Calculated properties

At the r2SCAN level, Sc₃O₂S₂ in R3̄m, rhombohedral shows a volume of the unit cell (hexagonal axes, Z = 3) of 311.0 Å³. According to r²SCANh, Ga₂₆AlN₂₇ in Fm3̄m, cubic has a cell volume (216 atoms) of 1996 Å³. At the HSEsol level, Sr₇Ga₁₆PoTe₁₆Se₁₆ in P2, monoclinic shows a unit cell volume of 1648 Å³ and a number of atoms in the cell of 56. According to PBEsol, CoCu in Imma has a cell volume of 175.3 Å³ and a number of atoms in the cell of 16. According to PBEsol, InGa₃N₄ in Amm2, orthorhombic has a unit cell volume of 197.9 Å³ and a number of formula units Z of 2. At the PBEsol level, CaZnO₂ in I4₁/amd, tetragonal shows a conventional cell volume of 186.7 Å³, a number of formula units Z of 4 and a volume per atom of 11.67 Å³. At the PET-OMat-S (machine-learned potential) level, V₂Mn₃Al in Cmmm, orthorhombic shows a cell volume of 147.0 Å³ and a number of formula units Z of 2. According to r2SCAN, Hf₂GeSiO₈ in P1̄, triclinic has a cell volume (24 atoms) of 240.7 Å³ and a volume per atom of 10.03 Å³. According to r²SCAN+U, Mn₂CrTi₃(PO₄)₆ in R3, rhombohedral has a volume of the conventional unit cell (hexagonal axes) of 1334 Å³ and a number of atoms in the cell of 108. At the PBE level, YN in P6₃/mmc, hexagonal shows a unit cell volume (Z = 2) of 69.04 Å³. At the r²SCAN+rVV10 level, C₁₆H₁₈Cl₂O₂Sn in P1̄, triclinic shows a volume of the unit cell of 827.6 Å³ and a number of formula units Z of 2. At the CHGNet 0.3.0 (machine-learned potential) level, CaMnS₂O₈ in C2/m, monoclinic shows a unit cell volume (Z = 2) of 323.2 Å³. At the r²SCAN+rVV10 level, LaCoSn₂ in P4/nmm, tetragonal shows a unit-cell volume of 189.4 Å³ and a number of atoms in the cell of 8. At the PBE+U level, Sr₂CaV₂O₇ in I4/mmm, tetragonal shows a volume of the conventional unit cell (24 atoms) of 307.9 Å³. According to r2SCAN, LiLaHf₂N₄ in Cmcm, orthorhombic has a unit cell volume of 393.9 Å³, a number of formula units Z of 4 and a volume per atom of 12.31 Å³. At the r2SCAN level, MoNi₉Al₂ in P4/mmm, tetragonal shows a cell volume (12 atoms) of 133.8 Å³ and a volume per atom of 11.15 Å³. According to LDA, GaAlAs₂ in P3m1, trigonal has a volume of the unit cell (4 atoms) of 88.61 Å³. At the r²SCAN+rVV10 level, ZnIn2Cl4 in P21 shows a unit-cell volume of 386.1 Å³ and a number of atoms in the cell of 14. At the r²SCAN+rVV10 level, MoReTe₄ in P6̄m2, hexagonal (remark: doubtful: the cell isn't fully relaxed) shows a cell volume (6 atoms) of 156.7 Å³ and a volume per atom of 26.12 Å³. According to BEEF-vdW, Ge3Sn in P3m1 has a unit-cell volume of 220.5 Å³ and a number of formula units Z of 2. At the r2SCAN level, Ba₃Ga₂Ge₂ in Immm, orthorhombic shows a unit cell volume of 437.1 Å³, a number of atoms in the cell of 14 and a volume per atom of 31.22 Å³. At the r²SCAN+rVV10 level, PtIn2Te5 in P-3m1 shows a unit cell volume of 2048 Å³ and a number of formula units Z of 9. At the PBE level, LiHgC₁₂ in P6/mmm, hexagonal (remark: doubtful) shows a conventional cell volume of 193.9 Å³ and a number of formula units Z of 1. According to PET-OMat-S (machine-learned potential), AuIrTe₂ in R3̄m, rhombohedral has a unit cell volume (hexagonal axes) of 334.3 Å³ and a number of atoms in the cell of 12. At the SevenNet-l3i5 (machine-learned potential) level, Pb₃Zr₂HfO₉ in Amm2, orthorhombic shows a cell volume V of 450.3 Å³ and a number of atoms in the cell of 30. At the PET-OMAD-S (machine-learned potential) level, GeScSbSe4 in I-4m2 shows a volume of the unit cell (Z = 2) of 339.2 Å³. At the r2SCAN level, Y₂Rh₂Hg₃Zn₅ in Pm, monoclinic shows a unit cell volume of 210.4 Å³, a number of atoms in the cell of 12 and a volume per atom of 17.53 Å³. According to r²SCAN+D4, TaTeSe in P3m1 has a volume of the unit cell (Z = 1) of 74.91 Å³ and a volume per atom of 24.97 Å³. According to HSE06+D3, HfPtSn in F4̄3m, cubic has a unit cell volume (Z = 4) of 245.4 Å³. At the PBEsol level, Co₂Pd₃Si₁₀ in I4/mmm, tetragonal shows a unit-cell volume of 429.6 Å³, a number of atoms in the cell of 30 and a volume per atom of 14.32 Å³. At the LDA level, LiIrTe₂ in P3̄m1, trigonal shows a volume of the conventional unit cell (Z = 1) of 81.31 Å³. According to PBEsol, CaF₂ in Pnnm, orthorhombic has a unit cell volume of 94.45 Å³ and a number of atoms in the cell of 6.